According to r2SCAN meta-GGA, K2Nb6P3S6 (space group #193) has a cell volume V of 666.7 Å³ and a number of atoms in the cell of 34. According to optB86b-vdW, RhLiCu4 (space group F-43m) has a unit cell volume of 304.3 Å³, a number of atoms in the cell of 24 and a volume per atom of 12.68 Å³. According to r2SCAN meta-GGA, LaTiO3 (space group #12) has a unit cell volume of 301.7 Å³, a number of atoms in the cell of 20 and a volume per atom of 15.08 Å³. According to MS0, Ti4Ni3PtGe4 (space group P-43m) has a cell volume of 184.4 Å³, a number of formula units Z of 1 and a volume per atom of 15.37 Å³. At the DFT (PBEsol) level, Pt4Ni (space group #87) shows a cell volume of 142.1 Å³ and a number of atoms in the cell of 10. According to DFT-LDA, Al7N2P3As2 (space group #8) has a unit cell volume of 477.3 Å³, a number of atoms in the cell of 28 and a volume per atom of 17.05 Å³. At the r2SCAN meta-GGA level, K3ThF7 (space group #8) shows a cell volume (22 atoms) of 432.7 Å³. According to r²SCAN+rVV10, Mn2OF2 (space group P-3m1) has a unit cell volume of 57.30 Å³, a number of formula units Z of 1 and a volume per atom of 11.46 Å³. According to r²SCAN+rVV10, Ag2GaBO4 (space group I-4) has a unit-cell volume (16 atoms) of 177.8 Å³. At the DFT-LDA level, wurtzite HgTe (space group #186) shows a cell volume V (4 atoms) of 134.6 Å³. According to r2SCAN meta-GGA, Dy2Cu2Sn (space group #65) has a volume of the conventional unit cell (Z = 2) of 209.3 Å³. At the SG4 level, TaCu2Al (space group #123) shows a cell volume (Z = 1) of 55.78 Å³. According to Stillinger-Weber (force field), ZnTe (space group #160) has a cell volume (hexagonal axes) of 851.6 Å³, a number of atoms in the cell of 30 and a volume per atom of 28.39 Å³. According to DFT (PBE), fcc Ru has a unit cell volume of 55.34 Å³ and a number of atoms in the cell of 4. According to DFT (PBE), SbAlP2 (space group #160) has a conventional cell volume (hexagonal axes) of 321.7 Å³ and a number of atoms in the cell of 12. According to r2SCAN meta-GGA, La2Cu3CdSn4 (space group #115) has a cell volume V of 226.4 Å³ and a number of formula units Z of 1. At the PET-OMat-S (machine-learned potential) level, Li2HfMoO6 (space group #146) shows a unit cell volume (hexagonal axes) of 325.6 Å³ and a number of atoms in the cell of 30. According to MACE-MPA-0 (machine-learned potential), BeCo2Ge (space group #225) has a unit-cell volume of 164.5 Å³ and a number of formula units Z of 4. According to r2SCAN meta-GGA, Ni5Pd4Pt (space group #123) has a volume of the unit cell (Z = 1) of 129.5 Å³. According to DFT (PBEsol), BaPbCaWO6 (space group #82) has a unit cell volume (20 atoms) of 284.4 Å³. According to PET-MAD-S 1.6 (machine-learned potential), In3Ga4As7 (space group #160) has a unit cell volume (hexagonal axes, 42 atoms) of 1060 Å³. According to vdW-DF2, RbCaF3 (space group Pm-3m) has a cell volume V (Z = 1) of 92.65 Å³. According to HSE06 hybrid DFT, TiTaGe2Si2 (space group F222) has a conventional cell volume of 358.5 Å³, a number of formula units Z of 4 and a volume per atom of 14.94 Å³. At the r2SCAN meta-GGA level, Rb2GeCl2F4 (space group #12) shows a cell volume V of 371.9 Å³, a number of formula units Z of 2 and a volume per atom of 20.66 Å³.